Sr<sub>3</sub>LaMn<sub>2</sub>W<sub>2</sub>O<sub>12</sub> (P1, triclinic); r2SCAN; AFM ordering temperature (T<sub>N</sub>): 112 K; T<sub>ord</sub> (mean field): 190 K; Curie–Weiss temperature: -56 K; width of the magnon spectrum: 163 meV; max. magnon speed: 6.0 km/s; velocity of the slowest spin waves: 2.1 km/s
La<sub>4</sub>FeSb<sub>2</sub>S<sub>10</sub> (Pbcm, orthorhombic); r2SCAN; AFM ordering temperature (T<sub>N</sub>): 23 K; T<sub>ord</sub> (mean field): 57 K; Curie–Weiss temperature: -8.6 K; width of the magnon spectrum: 10 meV; max. magnon speed: 3.5 km/s